Cu7 Si2 (P-3m1) by PBEsol -> volume 12 Å³/atom
Ta-ended TaN(0001) (tungsten carbide structure) with a Rh(001) overlayer by r2SCAN+rVV10 -> spacing 2.12 Å
B2 Ba2 Ca1 S5 Se1 (Cm) by HSE06 -> density 3.507 g/cm³, mean distance to the nearest neighbour 2.179 Å, lattice constant a 11.65 Å, lattice constant b 6.573 Å, lattice constant c 8.085 Å, β of the conventional cell 118.3 °
W3MoSe4S4 (P3m1), electrons by r2SCAN + spin-orbit coupling (remark: The undoped crystal's own electrons and holes change the coefficient by 10 μV/K or more up to 10¹⁸ per cm³ at 900 K, and the second set's often at heavier doping and lower temperature too. Those values hang on the gap, and on giving electrons and holes the same relaxation time. r2SCAN usually makes a gap too narrow. HSE06 gives these bands a gap of 0.95 eV) -> Seebeck coefficient at 600 K (doping 1e+18 per cm³) -572 μV/K, Seebeck coefficient at 600 K (doping 1e+19 per cm³) -377 μV/K, Seebeck coefficient at 600 K (doping 1e+20 per cm³) -185 μV/K, Seebeck coefficient at 600 K (doping 1e+21 per cm³) -78 μV/K
enargite (Cu3AsS4), (110) face by r2SCAN -> surface ionization energy 5.0 eV
Ca2 Na3 O6 Zr1 (C2/m) by r2SCAN -> plasma frequency 1.04 eV, rms Fermi velocity 1.02 ×10⁵ m/s, resistivity times mean free path 50.4 ×10⁻¹⁶ Ω m², lowest plasma frequency 0.82 eV, highest plasma frequency 1.15 eV, resistivity times mean free path along best axis 42.5 ×10⁻¹⁶ Ω m²
Ga2AlN2Sb (P3m1) by HSE06 -> lowest optical phonon at the zone centre (negative if imaginary) 41.22 cm⁻¹
Ca3 Na2 O10 Si3 (C2/c) by r2SCAN -> electrons per atom (filled shells, Si 3p) 0.9, band centre from the valence band top (filled shells, Si 3p) -3.56 eV, electrons per atom (filled shells, O 2p) 5.2, band centre from the valence band top (filled shells, O 2p) -1.96 eV
Cl3 Ga1 Li1 (Pnma) by HSE06 -> electronic permittivity 3.07, refractive index 1.75, birefringence 0.007, reflectance below the gap 0.075, electronic polarisability 11.0 Å³ per formula unit
Bi1 Br6 Cd1 Cs1 (P312) by SevenNet-0 (machine-learned potential) -> elastic constant C44 4.18 GPa, Poisson's ratio (Hill average) 0.333, longitudinal speed of sound in a polycrystal 1.985 km/s, transverse speed of sound in a polycrystal 0.994 km/s, elastic Debye temperature 94.39 K
Hg5 Se1 Te4 (Imm2), same cell size and shape as Cd5SeTe4 by HSE06 -> calculated band gap 0.0 eV
F3 In1 Sn1 (Cm) by r2SCAN and r2SCAN+rVV10 -> highest polar longitudinal frequency 479 cm-1